DFT results

| compound | functional | remark | insulator density [g/cm³] | insulator's optical permittivity |
|---|---|---|---|---|
| amorphous Ta<sub>0.9</sub>Zr<sub>0.1</sub>O<sub>2.45</sub>/GaP interface | r2SCAN | a learned potential made the glass; this method failed its lab check | 6.536 | 3.876 |
| amorphous Sr<sub>0.6</sub>Ta<sub>0.4</sub>O<sub>1.6</sub>/4H-SiC interface | r2SCAN | a learned potential made the glass | 5.596 | 3.178 |
| amorphous Si<sub>0.8</sub>Y<sub>0.2</sub>O<sub>1.38</sub>N<sub>0.35</sub>/GaN interface | r2SCAN | a learned potential made the glass | 2.965 | 2.775 |
| amorphous Si<sub>x</sub>Hf<sub>1−x</sub>O<sub>2</sub> (x = 0.9)/Ge interface | r2SCAN | a learned potential made the glass; this method failed its lab check | 2.778 | 2.253 |